Computed values

Compound  Space group  Method  Result
Ca4MgSe5  R-3m, No. 166  PET-OMAD-S (machine-learned potential)  bulk modulus 52 GPa
Al2MgO6Ti  R3, No. 146  r2SCAN meta-GGA  magnetic moment 0.00 μB per atom
Tl2Bi2US6  C2/m  r²SCAN+rVV10  electrons per atom (filled shells, Tl 6s) 1.9; band centre from the valence band top (filled shells, Tl 6s) -4.80 eV; electrons per atom (filled shells, Tl 6p) 0.9; electrons per atom (filled shells, Bi 6s) 2.0; band centre from the valence band top (filled shells, Bi 6s) -10.49 eV; electrons per atom (filled shells, Bi 6p) 2.1
PdPt7Sn  Imm2, No. 44  DFT (PBEsol)  formation energy -0.18 eV per atom